DFT results

compound & symmetry & functional & result \\
\hline
Al$_2$B$_3$N$_5$ & I$\bar{4}$m2 & r2SCAN+D4 & volume of the unit cell 150.4 Å³; number of atoms in the cell 20 \\
ScInN$_2$ & C2/m & r2SCAN & unit cell volume 290.5 Å³; number of formula units Z 6; volume per atom 12.11 Å³ \\